WTiC [Pna21, no. 33]
functional: MACE-MPA-0 (machine-learned potential)
volume of the conventional unit cell: 151.9 Å³
number of atoms in the cell: 12

rhombohedral GeSe [R3m]
functional: r²SCAN+D4
unit cell volume (hexagonal axes, Z = 3): 139.4 Å³
volume per atom: 23.23 Å³

HfZrN2 [C2/m, no. 12]
functional: PBE
conventional cell volume: 190.8 Å³
number of formula units Z: 4

Ba6SnN2 [C2/c, no. 15]
functional: r²SCAN+rVV10
unit-cell volume: 1326 Å³
number of atoms in the cell: 36

MgWIr2 [P4/mmm, no. 123]
functional: r²SCAN
volume of the conventional unit cell: 59.88 Å³
number of formula units Z: 1

niobium [Im-3m, no. 229]
functional: optB88-vdW
cell volume V (2 atoms): 36.46 Å³

ScGaTe2H2 [Pmm2]
functional: PBEsol
volume of the conventional unit cell: 104.8 Å³
number of atoms in the cell: 6

ThNi2P2 [P4/nmm, no. 129]
functional: r²SCAN
cell volume V: 151.1 Å³
number of atoms in the cell: 10

TiRh2Ge [I4/mmm]
functional: WC
cell volume V: 112.3 Å³
number of formula units Z: 2

CsAg2PS4 [C2, no. 5]
functional: r²SCAN+rVV10
cell volume V: 396.3 Å³
number of atoms in the cell: 16
volume per atom: 24.77 Å³

La2ScAlO6 [R-3]
functional: PBE
unit cell volume (hexagonal axes, 30 atoms): 369.6 Å³
volume per atom: 12.32 Å³

Cs2Tl3Cl5 [C2/m, no. 12]
functional: PBEsol
unit cell volume (20 atoms): 712.2 Å³
volume per atom: 35.61 Å³

SnGeSe2 [Pmc21]
functional: rev-vdW-DF2
conventional cell volume: 203.2 Å³
number of atoms in the cell: 8

TaRuN [P4/nmm, no. 129]
functional: r²SCAN
cell volume: 71.67 Å³
number of formula units Z: 2

RaSrNi2Si2 [C2221, no. 20]
functional: r²SCAN
volume of the conventional unit cell: 570.5 Å³
number of formula units Z: 4

Sc2AlGa3N6 [Cm]
functional: PBE
cell volume: 257.0 Å³
number of atoms in the cell: 24